DFT results

formula  symmetry  functional  hyperbolic window width [eV]  interband ε_2 averaged over 800–2500 nm
intermetallic Sr2Rh3Zn  R-3m  DFT (r2SCAN)  0.00  43
intermetallic Sr2Pd3Au  R-3m  DFT (r2SCAN)  0.00  26
intermetallic CaRh4Zn8  I4/mmm  DFT (r2SCAN)  0.00  23
intermetallic LaNiPtSn2  P2_1/m  DFT (r2SCAN)  0.00  34